Calculated properties

Crystal	Space group	Method	Result
Zr2CN	P-3m1	PBE	cell volume V (4 atoms) 50.45 Å³
Ga2Ge2Te5	P-3m1	rev-vdW-DF2	cell volume V 243.0 Å³; number of atoms in the cell 9
CdLa3Sn2Zn	Imm2	TM	cell volume V 402.2 Å³; number of formula units Z 2; volume per atom 28.73 Å³
Pb3CdSeTe3	Cm	r2SCAN	cell volume V 515.9 Å³; number of atoms in the cell 16; volume per atom 32.24 Å³
CuGeIn2O6	C2/c	r2SCAN	cell volume V 494.8 Å³; number of atoms in the cell 40
AgCl4Cu2Fr	I222	r2SCAN+rVV10	cell volume V 457.0 Å³; number of atoms in the cell 16; volume per atom 28.56 Å³
B12Ba8Ga10O41	P-1	r2SCAN	cell volume V 953.5 Å³; number of atoms in the cell 71
F8Li2YYb	I-4	PBEsol	cell volume V 276.7 Å³; number of formula units Z 2